First-principles data

formula	space group	theory	result
NaPbSbZn	F-43m, No. 216	MACE-MPA-0 (machine-learned potential)	cell volume (Z = 4) 434.1 Å³
ZrTi2N4	Pnma	DFT (r2SCAN)	unit cell volume (28 atoms) 296.5 Å³
Ba2MgC6O6N6	R-3	DFT (r2SCAN)	volume of the conventional unit cell (hexagonal axes, Z = 3) 717.6 Å³
ClF5Tl2V	I4mm, No. 107	DFT-PBEsol	conventional cell volume 333.8 Å³; number of formula units Z 2
HO2Tl3	C2/m, No. 12	r2SCAN+rVV10	cell volume V 495.1 Å³; number of formula units Z 4; volume per atom 20.63 Å³
copper monotelluride (CuTe)	P6_3/mmc, No. 194	r2SCAN+rVV10	unit cell volume 80.72 Å³; number of formula units Z 2
BiEuO9W2	Pnma, No. 62	PBE0	unit cell volume 733.2 Å³; number of formula units Z 4
Ba2Sn3Ge	Imm2	DFT-PBEsol	volume of the conventional unit cell 391.9 Å³; number of formula units Z 2; volume per atom 32.65 Å³